Calculated properties

Within DFT-r2SCAN, tetragonal LaNi₂P₂ (I4/mmm) is found to have a cell volume V (Z = 2) of 160.3 Å³.
Within DFT-PBEsol, rhombohedral bismuth scandate (R3c) is found to have a unit cell volume (hexagonal axes) of 404.4 Å³, a number of atoms in the cell of 30 and a volume per atom of 13.48 Å³.
Within SevenNet-0 (machine-learned potential), CsSr2O6I (R3) is found to have a volume of the conventional unit cell (hexagonal axes) of 553.3 Å³ and a number of atoms in the cell of 30.
Within PET-OMat-S (machine-learned potential), trigonal In₃NP₂ (P3m1) is found to have a unit cell volume (Z = 1) of 137.0 Å³.